r2SCAN+U predicts that triclinic W₂FeYO₈ [#2] (element: O, face: (1 0 1)) has a surface oxygen vacancy formation energy of 4.15 eV.